Q: What does PET-OMAD-S (machine-learned potential) give for cristobalite-type BAsO4 (I-4, no. 82)?
A: The lowest optical-branch frequency at the BZ center (negative for an imaginary mode) is 205.0 cm-1, the coefficient of linear expansion at 300 K averaged over the three principal axes is 6.064 10⁻⁶/K, the Grüneisen γ(300 K) is 0.443, the Cp (300 K) is 90.36 J/(mol K) and the entropy at 298.15 K is 81.30 J/(mol K).

Q: What does PBEsol, quasi-harmonic to first order, at constant pressure, with the electrons' part, if any give for Zr5CSb3 (P63/mcm)?
A: The heat capacity at constant pressure at 300 K by PBEsol is 212.4 J/(mol K).

Task: estimate the PBEsol result for B1 ScP.
Answer: coefficient of linear expansion at 300 K averaged over the three principal axes 9.228 10⁻⁶/K, Grüneisen γ(300 K) 1.431, Cp (300 K) 44.68 J/(mol K) and entropy at 298.15 K 46.38 J/(mol K)

Q: What does PBEsol, quasi-harmonic to first order, at constant pressure, with the electrons' part, if any give for Al8C3N4 (R-3m, no. 166)?
A: The heat capacity at constant pressure at 300 K by PBEsol is 255 J/(mol K).

Task: estimate the PBEsol, harmonic, at constant volume result for Sc5Sn3 (P63/mcm, no. 193).
Answer: constant-volume heat capacity at 298 K (PBEsol, harmonic approximation) 188.8 J/(mol K)

Task: estimate the LDA result for LiAu2Al (Fm-3m, no. 225).
Answer: lowest optical-branch frequency at the BZ center (negative for an imaginary mode) 85.98 cm-1, coefficient of linear expansion at 300 K averaged over the three principal axes 16.88 10⁻⁶/K, Grüneisen γ(300 K) 2.424, Cp (300 K) 94.48 J/(mol K) and entropy at 298.15 K 143.52 J/(mol K)

Task: estimate the PBEsol result for HfNbC2 (P4/mmm, no. 123).
Answer: coefficient of linear expansion at 300 K averaged over the three principal axes 5.585 10⁻⁶/K, Grüneisen γ(300 K) 1.794, Cp (300 K) 75.48 J/(mol K) and entropy at 298.15 K 73.28 J/(mol K)

Q: What does PBEsol, harmonic give for Sm2Au2Cd (P4/mbm)?
A: The PBEsol vibrational entropy S_vib at 298 K is 246.5 J/(mol K), the lowest phonon frequency at cell-doubling q-points (PBEsol, negative if imaginary) is 25 cm-1, the PBEsol maximum zone-center phonon frequency without the nonanalytic term is 142 cm-1, the average phonon wavenumber in GGA-PBEsol is 85 cm-1, the ZPE (PBEsol) is 15.8 meV/atom and the ratio of upper to lower edge frequency of the lowest phonon band gap (PBEsol, 1 if no gap) is 1.

Q: What does a learned potential, quasi-harmonic to first order, at constant pressure, on a structure that the potential relaxed and DFT didn't give for PrNi2As2 (P4/nmm, no. 129)?
A: The constant-pressure heat capacity at 300 K from a machine-learning potential is 120.5 J/(mol K).

Q: What does PET-OMAD-S (machine-learned potential) give for Hf2TiC3 (P-3m1, no. 164)?
A: The entropy at 298.15 K is 107.76 J/(mol K).

Q: What does PET-OMAD-S (machine-learned potential) give for rocksalt TiC (under 12 GPa)?
A: The coefficient of linear expansion at 300 K averaged over the three principal axes is 5.365 10⁻⁶/K, the Grüneisen γ(300 K) is 1.397, the Cp (300 K) is 33.80 J/(mol K) and the entropy at 298.15 K is 24.28 J/(mol K).
Experimentally, TiC (Fm-3m) at ambient pressure has a heat capacity of 8.04 cal/(mol K) (293 K) and a standard entropy of 24.2 J/(mol K) (298 K). Experimentally, TiC (fcc, Fm-3m) at ambient pressure has a linear thermal expansion coefficient of 7.4 10⁻⁶/K.

Task: estimate the PBEsol, quasi-harmonic to first order, at constant pressure, with the electrons' part, if any result for Ga5Si11As4 (R3m, no. 160).
Answer: heat capacity at constant pressure at 300 K by PBEsol 436 J/(mol K)

Task: estimate the PET-OMAD-S (machine-learned potential) result for CaO.
Answer: coefficient of linear expansion at 300 K averaged over the three principal axes 12.03 10⁻⁶/K, Grüneisen γ(300 K) 1.527, Cp (300 K) 43.12 J/(mol K) and entropy at 298.15 K 41.36 J/(mol K)
In the lab, it shows a linear thermal expansion coefficient of 13.1 10⁻⁶/K (ceramic, mean up to the upper temperature), a Grüneisen parameter of 1.19 (lime, 298 K), a heat capacity of 42.8 J/(mol K) and a standard entropy of 9.5 cal/(mol K) (cubic).

Q: What does PET-OMAD-S (machine-learned potential) give for NbMo2 (I4/mmm, no. 139)?
A: The entropy at 298.15 K is 86.70 J/(mol K).

Task: estimate the PET-OMAD-S (machine-learned potential) result for TiFe (Pm-3m).
Answer: coefficient of linear expansion at 300 K averaged over the three principal axes 9.144 10⁻⁶/K, Grüneisen γ(300 K) 1.692, Cp (300 K) 45.60 J/(mol K) and entropy at 298.15 K 49.68 J/(mol K)
When it is measured, the heat capacity is 46.75 J/(mol K) (298 K) and the standard entropy is 52.7 J/(mol K) (cubic, 298 K).

Task: estimate the PBEsol result for B4Sb3P (P-43m, no. 215).
Answer: coefficient of linear expansion at 300 K averaged over the three principal axes 4.333 10⁻⁶/K, Grüneisen γ(300 K) 0.838, Cp (300 K) 143.44 J/(mol K) and entropy at 298.15 K 145.36 J/(mol K)